First-principles data

Calculations on Be13C5N2 [No. 123] with diffusion Monte Carlo on cohesion (with LDA's fixed nodes) yield an E_coh (DMC) of 5.04 eV atom⁻¹.
Calculations on low-temperature Li3AsO4 with diffusion Monte Carlo on cohesion (with LDA's fixed nodes) yield an E_coh (DMC) of 4.51 eV atom⁻¹.